{"compound": "D022 vanadium trialuminide", "space_group": "I4/mmm", "system": "-2.4% uniaxial strain along [110], other dimensions held", "method": "MACE-MPA-0 (machine-learned potential)", "lowest zone-center optical phonon frequency (negative if imaginary) [cm^-1]": 207.1}
{"compound": "K2InCl3", "space_group": "Cmmm", "method": "DD-RSH-CAM with spin-orbit coupling", "theoretical energy by which the lowest direct gap exceeds the band gap with the DD-RSH-CAM functional [eV]": 0.23}
{"compound": "double perovskite barium zinc tungstate", "system": "at 8 GPa", "method": "PBEsol", "lowest zone-center optical phonon frequency (negative if imaginary) [cm^-1]": 109.3, "κ_l,avg (300 K) [W m⁻¹ K⁻¹]": 5.914, "orientation-averaged phonon thermal conductivity at 300 K for isotopically pure material [W m⁻¹ K⁻¹]": 5.967}
{"compound": "ordered SnS1.5Se0.5", "space_group": "P21/m", "system": "2D sheet, 1 layer", "method": "rev-vdW-DF2", "cleavage energy [J/m²]": 0.27}
{"compound": "CCa5La4", "space_group": "R3m", "method": "PBE", "net spin moment [μB per atom]": 0.00}
{"compound": "zinc-blende CdS", "space_group": "F-43m", "system": "at 6 GPa", "method": "SCAN", "harmonic mean of the directional hole effective masses [m_e]": 0.339, "experimental value": "CdS (wurtzite, P63mc) at ambient pressure: hole mass 0.8 m_e"}
{"compound": "F6InNb", "space_group": "P42/mcm", "method": "r²SCAN+rVV10", "density [g/cm³]": 3.85, "formation energy with respect to competing phases [meV/atom]": 17, "cohesive energy (E_coh) [eV atom⁻¹]": 4.86}
{"compound": "Mo2TaW", "space_group": "Fm-3m", "method": "EAM (force field)", "bulk modulus B [GPa]": 254}
{"compound": "cubic barium zirconate", "space_group": "Pm-3m", "system": "gap: G0W0", "method": "the Bethe-Salpeter equation (on r²SCAN's bands, from G0W0's gap)", "theoretical energy of the lowest optically active exciton (with E_g from G0W0) [eV]": 5.16}
{"compound": "rock salt tin(II) telluride", "system": "at 1.5 GPa", "method": "PBEsol", "unit cell dimension a [angstrom]": 6.224, "density [g/cm³]": 6.786, "average nearest-neighbour interatomic distance [angstrom]": 3.112, "shortest Sn nearest-neighbour distance [angstrom]": 3.112, "maximum first-shell Sn–neighbour separation r_max [angstrom]": 3.112, "(V − V_0)/V_0 [%]": -2.945, "experimental value": "SnTe (Fm-3m) at ambient pressure: density 6.5 g/cm³; SnTe (fcc, Fm-3m) at ambient pressure: a = 6.313 Å (298 K)"}
{"compound": "Co5Hf2Nb3", "space_group": "R-3m", "method": "r2SCAN", "modulus of rigidity (G) [GPa]": 78, "E-modulus [GPa]": 204}
{"compound": "Mg3Ag12Cd3Al2", "space_group": "R32", "method": "PBEsol", "density [g/cm³]": 8.32, "DOS at E_F [per eV per atom]": 0.24}
{"compound": "Ge2LaRu2", "space_group": "I4/mmm", "method": "r2SCAN", "V/N [Å3/atom]": 18.8}
{"compound": "BaSb2Sn2", "space_group": "P-3m1", "method": "PET-MAD-S 1.6 (machine-learned potential)", "lowest zone-center optical phonon frequency (negative if imaginary) [cm^-1]": 46.26}
{"compound": "Cs2CaSnH6", "space_group": "P4mm", "system": "start: HSE06", "method": "GW (G0W0 from HSE06)", "theoretical bandgap [eV]": 1.36}
{"compound": "AsHfMn", "space_group": "Pnma", "method": "r2SCAN", "density [g/cm³]": 10.71, "formation energy with respect to competing phases [meV/atom]": 5, "cohesive energy (E_coh) [eV atom⁻¹]": 4.92, "DOS at E_F [per eV per atom]": 0.56}
{"compound": "B3C2N2F3", "space_group": "Amm2", "method": "r²SCAN+rVV10", "density [g/cm³]": 2.48, "formation energy with respect to competing phases [meV/atom]": 203, "cohesive energy (E_coh) [eV atom⁻¹]": 6.22}
{"compound": "YAg2B2C", "space_group": "I4/mmm", "method": "PBEsol", "density [g/cm³]": 7.011, "average nearest-neighbour interatomic distance [angstrom]": 1.946, "unit cell dimension a [angstrom]": 3.735, "cell parameter along the c axis [angstrom]": 11.49, "average Ag-site bond length (4 nearest neighbors) [angstrom]": 2.350}
{"compound": "AuLuTe2", "space_group": "P-421m", "method": "r²SCAN+rVV10", "density [g/cm³]": 9.60, "formation energy with respect to competing phases [meV/atom]": 63, "cohesive energy (E_coh) [eV atom⁻¹]": 4.28}
{"compound": "L12 Ir3Ti", "method": "PBEsol", "stiffness matrix element C44 [GPa]": 254.5, "Hill-averaged Poisson ratio": 0.260, "aggregate compressional wave velocity V_P [km s⁻¹]": 5.607, "polycrystalline shear wave velocity [km s⁻¹]": 3.194, "elastic-constant Debye temperature T_D [K]": 437.6}
{"compound": "MnO6V3", "space_group": "P1", "method": "r²SCAN+U", "density [g/cm³]": 4.88, "formation energy with respect to competing phases [meV/atom]": 34}
{"compound": "Br2S3V4", "space_group": "P-3m1", "method": "r²SCAN+rVV10", "density [g/cm³]": 4.50, "formation energy with respect to competing phases [meV/atom]": 88, "cohesive energy (E_coh) [eV atom⁻¹]": 4.78}
{"compound": "tr3-calcium disilicide", "system": "+1.2% uniaxial strain along [11-20]", "method": "PBEsol", "mean free path of electrons at 300 K [nm]": 13.36}
{"compound": "FePO4", "space_group": "Cmcm", "system": "+2% biaxial strain in the (001) plane", "method": "revTPSS", "net spin moment [μB per atom]": 0.83}